Simulation summary

Ge<sub>0.381</sub>Ti<sub>0.619</sub>O<sub>2</sub> (No. 136), statistically disordered mixed crystal / r²SCAN / mean nearest-neighbour Ge–O distance: 1.90 Å / mean nearest-neighbour Ti–O distance: 1.95 Å
MnH10As4O16 (P-1, No. 2) / r2SCAN+U+rVV10 / avg. Bader charge (Mn): 1.62 e / avg. Bader charge (H): 0.66 e / avg. Bader charge (As): 2.85 e / avg. Bader charge (O): -1.23 e